According to r²SCAN, B4Fe3Mn (Pmm2) (remark: metallic, and in good metals electrons carry most of the heat) has a κe at 300 K (Wiedemann–Franz, PBEsol) of 20 W m-1 K-1, a ratio of bulk modulus to shear modulus of 1.34, a longitudinal elastic wave velocity (vl) of 8.46 km/s, a speed of sound (transverse waves) of 5.17 km/s, an average elastic wave velocity vm of 5.71 km/s, a Debye temperature (ΘD) of 843 K and a minimum phonon thermal conductivity of 2.6 W m-1 K-1.

At the r²SCAN level, Ga3Tb (P63/mmc) (remark: metallic, and in good metals electrons carry most of the heat) shows a Wiedemann–Franz estimate of κe at T = 300 K of 37 W m-1 K-1, a ratio of bulk modulus to shear modulus of 1.64, a longitudinal elastic wave velocity (vl) of 4.24 km/s, a speed of sound (transverse waves) of 2.46 km/s, an average elastic wave velocity vm of 2.73 km/s, a Debye temperature (ΘD) of 304 K and a minimum phonon thermal conductivity of 0.71 W m-1 K-1.

At the r²SCAN level, L12 Pt3Ti (Pm-3m) (remark: metallic, and in good metals electrons carry most of the heat) shows a Wiedemann–Franz estimate of κe at T = 300 K of 51 W m-1 K-1, a ratio of bulk modulus to shear modulus of 2.18, a longitudinal elastic wave velocity (vl) of 4.89 km/s, a speed of sound (transverse waves) of 2.61 km/s, an average elastic wave velocity vm of 2.91 km/s, a Debye temperature (ΘD) of 351 K and a minimum phonon thermal conductivity of 0.92 W m-1 K-1.

According to r2SCAN+rVV10, Se2Ti3 (I4/mmm) (remark: metallic, and in good metals electrons carry most of the heat) has an electronic thermal conductivity at 300 K from the Wiedemann–Franz law (r2SCAN) of 20 W m-1 K-1, a ratio of bulk modulus to shear modulus of 1.40, a longitudinal elastic wave velocity (vl) of 4.73 km/s, a speed of sound (transverse waves) of 2.86 km/s, an average elastic wave velocity vm of 3.16 km/s, a Debye temperature (ΘD) of 355 K and a minimum phonon thermal conductivity of 0.83 W m-1 K-1.

According to r²SCAN, Ir2Rh (I4/mmm) (remark: metallic, and in good metals electrons carry most of the heat) has a Wiedemann–Franz estimate of κe at T = 300 K of 130 W m-1 K-1, a ratio of bulk modulus to shear modulus of 1.62, a longitudinal elastic wave velocity (vl) of 5.73 km/s, a speed of sound (transverse waves) of 3.33 km/s, an average elastic wave velocity vm of 3.70 km/s, a Debye temperature (ΘD) of 457 K and a minimum phonon thermal conductivity of 1.2 W m-1 K-1.

According to r²SCAN, Al3Ga2IrSc3 (P-62m) (remark: metallic, and in good metals electrons carry most of the heat) has a Wiedemann–Franz estimate of κe at T = 300 K of 27 W m-1 K-1, a ratio of bulk modulus to shear modulus of 1.40, a longitudinal elastic wave velocity (vl) of 6.12 km/s, a speed of sound (transverse waves) of 3.70 km/s, an average elastic wave velocity vm of 4.09 km/s, a Debye temperature (ΘD) of 469 K and a minimum phonon thermal conductivity of 1.1 W m-1 K-1.

According to r2SCAN+rVV10, Sc2SbTe (P4/mmm) (remark: metallic, and in good metals electrons carry most of the heat) has an electronic thermal conductivity at 300 K from the Wiedemann–Franz law (r2SCAN) of 28 W m-1 K-1, a ratio of bulk modulus to shear modulus of 1.69, a longitudinal elastic wave velocity (vl) of 4.80 km/s, a speed of sound (transverse waves) of 2.76 km/s, an average elastic wave velocity vm of 3.06 km/s, a Debye temperature (ΘD) of 312 K and a minimum phonon thermal conductivity of 0.67 W m-1 K-1.

According to r²SCAN, PdAl (P213) (at 300 K) (remark: metallic, and in good metals electrons carry most of the heat; the lattice part leaves out scattering by electrons, so may be too high) has a Wiedemann–Franz estimate of κe at T = 300 K of 55 W m-1 K-1, a lattice contribution to the thermal conductivity of 7.6 W m-1 K-1, an isotopically pure lattice thermal conductivity of 7.7 W m-1 K-1, a lattice thermal conductivity at a crystallite size of 100 nm of 4.6 W m-1 K-1, a lattice thermal diffusivity of 2.9 mm²/s, a volumetric heat capacity at constant volume of 2.63 MJ/(m³ K) and a heat-capacity-weighted anharmonic linewidth (% of frequency) of 1.6.

According to r²SCAN, GeSnTb (Cmcm) (remark: metallic, and in good metals electrons carry most of the heat) has a Wiedemann–Franz estimate of κe at T = 300 K of 38 W m-1 K-1, a ratio of bulk modulus to shear modulus of 1.58, a longitudinal elastic wave velocity (vl) of 4.04 km/s, a speed of sound (transverse waves) of 2.36 km/s, an average elastic wave velocity vm of 2.62 km/s, a Debye temperature (ΘD) of 271 K and a minimum phonon thermal conductivity of 0.59 W m-1 K-1.

At the r²SCAN level, Ge3Ni5 (C2/c) (at 300 K) (remark: metallic, and in good metals electrons carry most of the heat; the lattice part leaves out scattering by electrons, so may be too high) shows a κe at 300 K (Wiedemann–Franz, PBEsol) of 21 W m-1 K-1, a lattice contribution to the thermal conductivity of 1.5 W m-1 K-1, an isotopically pure lattice thermal conductivity of 1.5 W m-1 K-1, a lattice thermal conductivity at a crystallite size of 100 nm of 1.4 W m-1 K-1, a lattice thermal diffusivity of 0.46 mm²/s, a volumetric heat capacity at constant volume of 3.19 MJ/(m³ K) and a heat-capacity-weighted anharmonic linewidth (% of frequency) of 5.6.

According to r²SCAN, TaTiW2 (F-43m) (remark: metallic, and in good metals electrons carry most of the heat) has a Wiedemann–Franz estimate of κe at T = 300 K of 61 W m-1 K-1, a ratio of bulk modulus to shear modulus of 2.94, a longitudinal elastic wave velocity (vl) of 4.71 km/s, a speed of sound (transverse waves) of 2.28 km/s, an average elastic wave velocity vm of 2.56 km/s, a Debye temperature (ΘD) of 301 K and a minimum phonon thermal conductivity of 0.80 W m-1 K-1.

According to r²SCAN, CuGa2Ti (P4/mmm) (remark: metallic, and in good metals electrons carry most of the heat) has a Wiedemann–Franz estimate of κe at T = 300 K of 58 W m-1 K-1, a ratio of bulk modulus to shear modulus of 1.74, a longitudinal elastic wave velocity (vl) of 5.62 km/s, a speed of sound (transverse waves) of 3.21 km/s, an average elastic wave velocity vm of 3.57 km/s, a Debye temperature (ΘD) of 438 K and a minimum phonon thermal conductivity of 1.1 W m-1 K-1.

At the r²SCAN level, Zr6ON (R32) (remark: metallic, and in good metals electrons carry most of the heat) shows a Wiedemann–Franz estimate of κe at T = 300 K of 4.8 W m-1 K-1, a ratio of bulk modulus to shear modulus of 2.11, a longitudinal elastic wave velocity (vl) of 5.86 km/s, a speed of sound (transverse waves) of 3.16 km/s, an average elastic wave velocity vm of 3.53 km/s, a Debye temperature (ΘD) of 400 K and a minimum phonon thermal conductivity of 0.98 W m-1 K-1.

According to r²SCAN, GaGeMn (P4/nmm) (remark: metallic, and in good metals electrons carry most of the heat) has a κe at 300 K (Wiedemann–Franz, PBEsol) of 8.3 W m-1 K-1, a ratio of bulk modulus to shear modulus of 1.78, a longitudinal elastic wave velocity (vl) of 4.45 km/s, a speed of sound (transverse waves) of 2.52 km/s, an average elastic wave velocity vm of 2.80 km/s, a Debye temperature (ΘD) of 330 K and a minimum phonon thermal conductivity of 0.83 W m-1 K-1.

According to r²SCAN, Nb (Cccm) (remark: metallic, and in good metals electrons carry most of the heat) has a Wiedemann–Franz estimate of κe at T = 300 K of 20 W m-1 K-1, a ratio of bulk modulus to shear modulus of 6.70, a longitudinal elastic wave velocity (vl) of 4.95 km/s, a speed of sound (transverse waves) of 1.75 km/s, an average elastic wave velocity vm of 1.98 km/s, a Debye temperature (ΘD) of 223 K and a minimum phonon thermal conductivity of 0.67 W m-1 K-1. In the lab, Nb (Im-3m) shows a longitudinal speed of sound of 5068 m/s (293 K). In the lab, Nb (bcc, Im-3m) shows a transverse speed of sound of 2.039 km/s (polycrystal, textured, <110> along BD) and a Debye temperature of 275 K (298 K).

At the r²SCAN level, Ca4Ir7Sb6 (Im-3m) (remark: metallic, and in good metals electrons carry most of the heat) shows a Wiedemann–Franz estimate of κe at T = 300 K of 7.6 W m-1 K-1, a ratio of bulk modulus to shear modulus of 1.70, a longitudinal elastic wave velocity (vl) of 4.57 km/s, a speed of sound (transverse waves) of 2.62 km/s, an average elastic wave velocity vm of 2.91 km/s, a Debye temperature (ΘD) of 322 K and a minimum phonon thermal conductivity of 0.75 W m-1 K-1.